Calculated properties

Calculations on Au$_{2}$SnMoS$_{6}$ (Pm) with r2SCAN+rVV10 yield a net spin moment of 0.00 μB per atom.

With r2SCAN meta-GGA, we obtain for V$_{2}$C (P4$_{2}$/mnm) a net spin moment of 0.00 μB per atom.

Calculations on Ca$_{3}$Mg$_{2}$Fe(CO$_{3}$)$_{6}$ (P-1) with r2SCAN+U yield a net spin moment of 0.00 μB per atom.

Calculations on BaCoGe$_{3}$ (I4mm) with r2SCAN meta-GGA yield a net spin moment of 0.00 μB per atom.

Calculations on SmAlSF$_{4}$ (Cmcm) with r2SCAN+rVV10 (remark: 4f moments left out) yield a net spin moment of 0.00 μB per atom.

With r2SCAN+rVV10, we obtain for YPtAs (P6$_{3}$/mmc) a net spin moment of 0.00 μB per atom.

Calculations on CoIrAl$_{6}$ (Cm) with r2SCAN meta-GGA yield a net spin moment of 0.18 μB per atom.

With r2SCAN meta-GGA, we obtain for MnCoP$_{2}$ (Pmn2$_{1}$) a net spin moment of 0.00 μB per atom.

With TASK, we obtain for V3Pd7 (C2/m) (spins ferromagnetic) a net spin moment of 0.70 μB per atom.

Calculations on La$_{8}$Ni$_{2}$Rh (C2/m) with r2SCAN meta-GGA yield a net spin moment of 0.11 μB per atom.

With r2SCAN meta-GGA, we obtain for Sr3HfO5 (P4/nmm) a net spin moment of 0.00 μB per atom.

Calculations on Na$_{2}$MgSnS$_{4}$ (P2/m) with r2SCAN+rVV10 yield a net spin moment of 0.00 μB per atom.

Calculations on Hf$_{3}$Bi$_{2}$Sb (Cmcm) with r2SCAN+rVV10 yield a net spin moment of 0.00 μB per atom.

Calculations on Fe2CoPd (P-6m2) with DFT-LDA yield a net spin moment of 1.76 μB per atom.

With r2SCAN+rVV10, we obtain for HgTaSe$_{2}$ (P-6m2) a net spin moment of 0.00 μB per atom.

Calculations on tetragonal rutile SnO$_{2}$ with HSE06 hybrid DFT yield a net spin moment of 0.00 μB per atom.